compound & symmetry & method & result \\
\hline
GeSb$_2$S$_2$Te$_2$ & R3m & DFT-LDA & unit cell volume (hexagonal axes) 542.0 Å³; number of atoms in the cell 21 \\
niobium molybdenum nitride Nb$_3$MoN$_4$ & P$\bar{6}$m2 & DFT (PBEsol) & unit cell volume 82.27 Å³; number of formula units Z 1 \\
Mg14CuMnO16 & P4/mmm & PET-OMat-S (machine-learned potential) & unit cell volume (Z = 1) 312.8 Å³ \\
Cd$_2$STe & P$\bar{4}$m2 & PET-OMAD-S+D3(BJ) (machine-learned potential) & unit cell volume 112.9 Å³; number of formula units Z 1; volume per atom 28.22 Å³ \\
Fe-Co compound Fe$_5$Co & Cmmm & DFT (PBEsol) & unit cell volume (Z = 2) 131.9 Å³ \\
PdAu7 & Cmmm & DFT (PBEsol) & unit cell volume (Z = 2) 270.7 Å³; volume per atom 16.92 Å³ \\
PbHg$_3$SeTe$_3$ & P4/mmm & PET-OMAD-S (machine-learned potential) & unit cell volume 220.9 Å³; number of atoms in the cell 8 \\
Ti-Ta-Bi compound Ti$_2$TaBi & P4/mmm & HSE12s & unit cell volume 74.14 Å³; number of atoms in the cell 4; volume per atom 18.54 Å³ \\